r²SCAN gives triclinic ordered Mg1.5Zn2.5Ag (P-1, #2) a Drude plasma energy ħΩ_p of 4.90 eV, a Fermi velocity vF (rms) of 8.17 ×10⁵ m/s, a λ × ρ0 of 18.1 ×10⁻¹⁶ Ω m², a minimum unscreened plasma frequency of 4.61 eV, a largest principal value of ωp of 5.27 eV and a ρλ product along the best axis of 16.5 ×10⁻¹⁶ Ω m².

r2SCAN+rVV10 predicts that monoclinic Rb2Cd3SnP4 (Cm, #8) has an electric field gradient (EFG) Vzz at tin nuclei of -7.24 ×10²¹ V/m² and a tin electric field gradient (EFG) asymmetry parameter of 0.76.

r²SCAN gives the (100) surface of α-bismuth tantalate (outermost layer 2 O, subsurface TaO2) a surface energy per unit area of 0.85 J/m^2.

r2SCAN+rVV10 gives rhombohedral Y2PTe (R3m, #160) an imaginary part of the dielectric constant due to interband transitions at 3 eV of 6.9 and an imaginary part of the dielectric constant due to interband transitions at 5 eV of 8.3.

r²SCAN gives Hg2ZnSSe2 (Cmc21) a calculated energy gap of 0.24 eV.

r²SCAN gives FeAuZn6 (P4/mmm) a calculated energy gap of 0.00 eV.

r2SCAN+rVV10 predicts that orthorhombic MgIn4ON4 (Cmc21, #36) has a magnetization M of 0.00 μB per atom.

vdW-DF gives tetragonal ZrIr2Ga (I4/mmm, #139) (using the TiIr2Ga cell parameters) a DOS within ~0.2 eV of EF of 0.222 states/eV per atom and an average Fermi velocity of 8.653 10⁵ m/s.